First-principles data

Crystal  Theory  Remark  Result
Ag(111) on Li2CO3(001) (zabuyelite structure)  r2SCAN+rVV10  this method failed a lab check: a work of adhesion's change between two substrates  work of separation 0.41 J/m²; work of adhesion (at most twice the metal's surface energy) 0.41 J/m²; contact angle 132 degrees
trigonal Si3N4(10-10) on top of tetragonal SnO(001)  r2SCAN+rVV10  -  work of separation 0.973 J/m²; shortest distance across 2.07 Å; interface dipole 0.534 eV
P63mc BeO(10-10) on F-43m NbFeSb(100)  r2SCAN+rVV10  -  work of separation 1.31 J/m²; shortest distance across 1.91 Å; interface dipole -0.391 eV
bcc Ta(100) on top of cubic TiC(100)  r2SCAN+rVV10  -  work of separation 3.57 J/m²; shortest distance across 2.20 Å; contact potential -0.816 eV
cubic CuCl(100) on top of tetragonal ZnSiAs2(100), lattice match 3  r2SCAN+rVV10  -  work of separation 0.94 J/m²; shortest distance across 2.23 Å; interface dipole -0.31 eV
tetragonal AgInSe2(101) on top of CsCl-type TlCl(110)  r2SCAN+rVV10  -  work of separation 0.38 J/m²; shortest distance across 2.49 Å; interface dipole 0.94 eV
Pm-3m SrTiO3(110) on F-43m LiZnP(110)  r2SCAN+rVV10  -  work of separation 1.29 J/m²; shortest distance across 1.90 Å; interface dipole -0.527 eV
Fm-3m Cs2PbCl6(111) on R-3m Sb2Te2Se(0001)  r2SCAN+rVV10  -  work of separation 0.224 J/m²; shortest distance across 3.74 Å; interface dipole 0.633 eV
4H SiC(11-20) on Pmc21 AlGaN2(100) [wurtzite (11-20)], fit 2  r2SCAN+rVV10  -  work of separation 4.53 J/m²; shortest distance across 1.78 Å; interface dipole 1.16 eV
antifluorite Ir2P(110) on top of cubic BP(110)  r2SCAN+rVV10  this method failed a lab check: work of separation  work of separation 2.86 J/m²
trigonal CaMg2N2(0001) on top of monoclinic Nb2O5(001)  r2SCAN+rVV10  -  work of separation 1.38 J/m²; shortest distance across 1.85 Å; interface dipole -2.01 eV
cubic MgTe2(100) on top of cubic KHgF3(100)  r2SCAN+rVV10  -  work of separation 1.86 J/m²; shortest distance across 1.84 Å; interface dipole 0.960 eV
F-43m CdSe(110) on P63/mmc BN(0001)  r2SCAN+rVV10  -  work of separation 0.222 J/m²; shortest distance across 3.40 Å; interface dipole 0.225 eV
rhombohedral Bi(0001) on top of cubic AlAs(110)  r2SCAN+rVV10  this method failed a lab check: work of separation  work of separation 0.44 J/m²
cubic SnF3(100) on top of cubic ScPdSb(100)  r2SCAN+rVV10  -  work of separation 0.860 J/m²; shortest distance across 2.05 Å; interface dipole 1.03 eV
rhombohedral CaCN2(01-12) on top of cubic Si(110), lattice match 3  r2SCAN+rVV10  -  work of separation 0.830 J/m²; shortest distance across 1.89 Å; interface dipole -3.32 eV